crystal & symmetry & method & remark & result \\
\hline
CoCuAg$_{2}$O$_{4}$ & P2/m, #10 & HSE06 hybrid DFT & without scattering by spins, k-mesh untested & lattice thermal conductivity κ$_{a}$ at 300 K (Boltzmann transport, HSE06 hybrid functional) 37.55 W/mK; κ$_{L}$ along b at 300 K (BTE, HSE06) 45.29 W/mK; lattice thermal conductivity along the c axis at 300 K (BTE, HSE06) 39.37 W/mK; isotropic average of κ$_{l}$ at 300 K in the absence of isotopic disorder (HSE06 Boltzmann transport calculation) 41.91 W/mK; lattice thermal conductivity along the most conductive direction at 300 K from the Boltzmann transport equation with HSE06 45.29 W/mK \\
BeMgGe$_{2}$As$_{4}$ & I-42m, #121 & HSE06 hybrid DFT & - & lattice thermal conductivity κ$_{a}$ at 300 K (Boltzmann transport, HSE06 hybrid functional) 27.01 W/mK; κ$_{L}$ along b at 300 K (BTE, HSE06) 27.01 W/mK; lattice thermal conductivity along the c axis at 300 K (BTE, HSE06) 21.67 W/mK; phonon mean-free-path at a normalised accumulated thermal conductivity of 0.5 at 300 K (Peierls–Boltzmann equation, HSE06) 232.8 nm; isotropic average of κ$_{l}$ at 300 K in the absence of isotopic disorder (HSE06 Boltzmann transport calculation) 26.02 W/mK; four-phonon scattering fraction for heat-carrying phonons at 300 K (BTE, HSE06) 9.0 % \\